First-principles data

crystal, space group, system, functional, remark, result
Na₃AsS₃, "P2₁3, no. 198", Naᵢ defect, HSE06 hybrid DFT, further charges may be stable, transition level above valence band (+1/0) 2.30 eV; transition level below conduction band (+1/0) 1.13 eV
CrAu₄, "I4/m, no. 87", -, r2SCAN meta-GGA, -, resistivity times mean free path along worst axis 20.6 ×10⁻¹⁶ Ω m²
SrHg₂O₂Cl₂, "P2₁/c, no. 14", Hᵢ defect, r2SCAN with HSE06 band edges, further charges may be stable, unpaired electrons (charge +1) 0.00; unpaired electrons (charge 0) 1
NbV₂Co₉, "P4/mmm, no. 123", -, r2SCAN meta-GGA, -, mean interband ε2 from 800 to 2500 nm 44
Zr₂TiNi₂Pd₂As₄, "Pm, no. 6", -, r2SCAN + SOC, "The undoped crystal's own electrons and holes change the coefficient by 10 μV/K or more up to 10²⁰ per cm³ at 300 K, up to 10²¹ at 600 K and up to 10²¹ at 900 K, and the second set's often at heavier doping and lower temperature too. Those values, of which some even have their sign reversed, hang on the overlap, and on giving electrons and holes the same relaxation time. r2SCAN can close a real gap. HSE06 gives these bands no gap", undoped carriers of each sign (300 K) 2.1e+20 per cm³; undoped carriers of each sign (600 K) 3.8e+20 per cm³; undoped carriers of each sign (900 K) 6.6e+20 per cm³
sulvanite-type Cu₃NbS₄, -, "Nbᵢ defect, growth conditions giving the lowest defect formation energy", r2SCAN with HSE06 band edges, -, formation energy with Fermi level at valence band top (charge -2) 10.36 eV
BaAg₂SiS₄, "I4̄2m, no. 121", -, r2SCAN meta-GGA, -, volume 23.1 Å³ per atom
Zn3AsBr3, Pm, -, r2SCAN+rVV10, -, mean Bader basin volume (Zn) 15.5 Å³; mean Bader basin volume (As) 30.0 Å³; mean Bader basin volume (Br) 36.6 Å³
Sr₂ZnBi₂, "Pbcm, no. 57", -, r2SCAN+rVV10, -, gap slope with pressure -51.8 meV/GPa; calculated gap slope with log volume 1.78 eV; hydrostatic bulk modulus 34.3 GPa
CuMg2GaSe4, I-42m, -, r2SCAN meta-GGA, -, isochoric specific heat at 298 K 0.374 J/(g K)
CdGaSbS, R3m, "(01-18) surface, ending in CdS over GaSb, from the bulk band edges", r2SCAN+rVV10, -, surface ionization energy 5.01 eV
PtSnS₄, "C2/m, no. 12", -, r2SCAN+rVV10, -, bulk modulus 45 GPa
Sr₂La₄Mg₂RuO₁₂, "P4/nmm, no. 129", -, r2SCAN meta-GGA, -, formation energy -3.07 eV per atom
Ba₂HfSe₄, "P2₁/m, no. 11", "Ta_Hf defect, substituted fraction x = 1/4", DD-RSH-CAM, -, calculated widest gap near the Fermi level 1.876 eV; calculated gap between filled and empty levels 1.787 eV; net spin moment of the cell 1 μB; largest spin moment on one atom 0.642 μB
V2RhPd2, I4/mmm, -, r2SCAN meta-GGA, -, unscreened plasma energy of free electrons 4.10 eV; least unscreened plasma energy over polarisations 2.42 eV; lowest plasmon 10.04 eV; plasmonic quality −ε1/ε2 at 633 nm 0.17; sunlight absorbed by an opaque piece 34 %; daylight through a 10 nm film 13 %
Hf2TlC, P63/mmc, -, r2SCAN meta-GGA, -, nearest neighbours (Hf–C) 2.27 Å; nearest neighbours (Hf–Tl) 3.14 Å